When Hf₂O (space group #164) is calculated with r²SCAN, the ρ(300 K) for 8 nm × 8 nm wire from r2SCAN is 25.5 μΩ cm.
We ran r²SCAN on Ti2TcRu (space group P4/mmm) and found that its ρ(300 K) for 8 nm × 8 nm wire from r2SCAN is 20.7 μΩ cm.
When LiPt2Zn (space group P4/mmm) is calculated with r²SCAN, the ρ(300 K) for 8 nm × 8 nm wire from r2SCAN is 14.8 μΩ cm.
When Ga₃SrLi (space group #166) is calculated with r²SCAN, the ρ(300 K) for 8 nm × 8 nm wire from r2SCAN is 52.7 μΩ cm.
When BeNb₂BP (space group #187) is calculated with r²SCAN, the ρ(300 K) for 8 nm × 8 nm wire from r2SCAN is 43.7 μΩ cm.
We ran r²SCAN on LiCa2Pt2 (space group Immm) and found that its ρ(300 K) for 8 nm × 8 nm wire from r2SCAN is 11.9 μΩ cm.
When YLaCF (space group #164) is calculated with r²SCAN, the ρ(300 K) for 8 nm × 8 nm wire from r2SCAN is 189.0 μΩ cm.
We ran r²SCAN on Sn₄Sb₃ (space group #166) and found that its ρ(300 K) for 8 nm × 8 nm wire from r2SCAN is 31.4 μΩ cm.
When NiLaAsH (space group #156) is calculated with r²SCAN, the ρ(300 K) for 8 nm × 8 nm wire from r2SCAN is 31.0 μΩ cm.
We ran r²SCAN on Al₄Ni₃Li (space group #123) and found that its ρ(300 K) for 8 nm × 8 nm wire from r2SCAN is 19.2 μΩ cm.
We ran r²SCAN on Pd₂CaSi₂ (space group #139) and found that its ρ(300 K) for 8 nm × 8 nm wire from r2SCAN is 25.8 μΩ cm.
We ran r²SCAN on Ti₂ScB₄C (space group #166) and found that its ρ(300 K) for 8 nm × 8 nm wire from r2SCAN is 25.5 μΩ cm.